Simulation summary

At the GGA-PBEsol level, MgHgGePbP4 (I-4) shows a volume of the conventional unit cell of 386.9 Å³ and a number of atoms in the cell of 16.

At the GFN1-xTB (tight binding) level, In5PAs3Sb (R3m, rhombohedral) shows a volume of the conventional unit cell (hexagonal axes) of 867.6 Å³ and a number of atoms in the cell of 30.

According to GGA-PBEsol, CSi7 (P3m1) has a volume of the conventional unit cell (8 atoms) of 139.8 Å³ and a volume per atom of 17.47 Å³.

At the MACE-MPA-0 (machine-learned potential) level, Pd3PtO2Cl4 (C2/m) shows a volume of the conventional unit cell of 442.0 Å³ and a number of formula units Z of 2.

According to r²SCAN+rVV10, Cu2MgI4 (copper magnesium iodide) (I-42m, tetragonal) has a volume of the conventional unit cell (14 atoms) of 442.4 Å³.

According to DFT-LDA, AlB2-type MgB2 has a volume of the conventional unit cell of 27.56 Å³ and a number of formula units Z of 1.

According to GGA-PBEsol, Ag2Si3 (P-3m1) has a volume of the conventional unit cell of 89.18 Å³, a number of formula units Z of 1 and a volume per atom of 17.84 Å³.

At the r2SCAN meta-GGA level, Ba3TiSn2O9 (P-3m1) shows a volume of the conventional unit cell of 204.5 Å³, a number of atoms in the cell of 15 and a volume per atom of 13.63 Å³.

According to r2SCAN meta-GGA, half-Heusler MgPdSb (F-43m) has a volume of the conventional unit cell of 249.4 Å³, a number of atoms in the cell of 12 and a volume per atom of 20.79 Å³.

According to MACE-MPA-0 (machine-learned potential), the Nb-Ru-Co compound Nb3Ru5Co4 (Pmmm, orthorhombic) has a volume of the conventional unit cell of 164.8 Å³ and a number of formula units Z of 1.

According to revPBE, scheelite-type SrMoO4 (I41/a, tetragonal) has a volume of the conventional unit cell of 378.7 Å³ and a number of formula units Z of 4.

According to r2SCAN meta-GGA, anti-K2NiF4-type Ba4Bi2O has a volume of the conventional unit cell (14 atoms) of 526.0 Å³ and a volume per atom of 37.57 Å³.

According to r2SCAN meta-GGA, In2Se3 (indium selenide) (R3m, rhombohedral) has a volume of the conventional unit cell (hexagonal axes, Z = 3) of 424.8 Å³ and a volume per atom of 28.32 Å³.

According to PET-OMAD-S (machine-learned potential), the Pt-Au-Ag compound PtAuAg10 (Cm, monoclinic) has a volume of the conventional unit cell of 395.4 Å³, a number of formula units Z of 2 and a volume per atom of 16.48 Å³.

According to r2SCAN meta-GGA, CaCdSi (calcium cadmium silicide) (P4/nmm, tetragonal) has a volume of the conventional unit cell of 139.1 Å³ and a number of formula units Z of 2.

According to r2SCAN meta-GGA, Ag6ScF12 (silver scandium fluoride) (R-3, rhombohedral) has a volume of the conventional unit cell (hexagonal axes, 57 atoms) of 839.6 Å³ and a volume per atom of 14.73 Å³.

At the DFT-LDA level, cubic InN shows a volume of the conventional unit cell of 119.8 Å³ and a number of atoms in the cell of 8.

According to PET-MAD-S 1.6 (machine-learned potential), Ta3Ga2N (P4132) has a volume of the conventional unit cell of 340.3 Å³ and a number of atoms in the cell of 24.

At the PET-MAD-S 1.6 (machine-learned potential) level, ordered K2S0.5Se0.5 (P4/mmm, tetragonal) shows a volume of the conventional unit cell (6 atoms) of 212.9 Å³.

At the r²SCAN+rVV10 level, Sc2MoO6 (scandium molybdenum oxide) (P42/mnm, tetragonal) shows a volume of the conventional unit cell (Z = 2) of 208.6 Å³.

At the GGA-PBEsol level, Co2Pt (P-3m1) shows a volume of the conventional unit cell of 36.86 Å³, a number of atoms in the cell of 3 and a volume per atom of 12.29 Å³.

According to GGA-PBEsol, K4ZnAs2 (R-3m) has a volume of the conventional unit cell (hexagonal axes) of 748.5 Å³ and a number of atoms in the cell of 21.

According to SevenNet-0 (machine-learned potential), the Ti-Mo-Co-Ag compound TiMoCo4Ag2 (P-4m2, tetragonal) has a volume of the conventional unit cell of 109.8 Å³ and a number of formula units Z of 1.

At the B3LYP level, Na2Ti2Sb2O (I4/mmm, tetragonal) shows a volume of the conventional unit cell of 299.2 Å³ and a number of formula units Z of 2.